With PBEsol+DMFT at 600 K, paramagnetic, we obtain for FeIrO4 (space group I4_1md) (double counting: following, kelvin: 600) a PM-state E_gap (DMFT) of 0.0 eV, a maximum single-axis long-lived local moment of the paramagnetic phase from DMFT of 4.16 Bohr magnetons and a largest single-axis instantaneous local moment from dynamical mean-field theory of 4.26 Bohr magnetons.
Calculations on P63/mcm Sc5Si3(0001) on P63mc AlN(10-10) with r2SCAN+rVV10 with HSE06 band edges (remark: this method failed a lab check: a barrier's change between two metals on one substrate) yield an n-type Schottky barrier of 2.15 eV and a p-type Schottky barrier of 3.49 eV.
Calculations on Mg5AgIn6 (space group Immm) with r2SCAN yield a real part of the dielectric function at 633 nm of -23 and an absorptive part ε2 of the complex permittivity for 633 nm light of 26.
Calculations on monoclinic CuMnO2 with r2SCAN+U yield a NN Cu–O separation of 1.82 Å and a NN Mn–O separation of 1.94 Å.